Simulation summary

Calculations on InPd5Mg6 (space group Immm) with r²SCAN yield a principal component of the electric field gradient at the indium site of 2.90 ×10²¹ V/m², a (Vxx − Vyy)/Vzz at the In site of 0.52, a magnitude of CQ(In) of 54.1 MHz and a highest nuclear quadrupole resonance frequency of indium of 8.82 MHz. With r²SCAN, we obtain for Ca4K3F12 (space group Im-3) a Ca 3d partial density of states at the Fermi level per eV per Ca atom of 0.008 and a F 2p partial density of states at the Fermi level per eV per F atom of 1.37.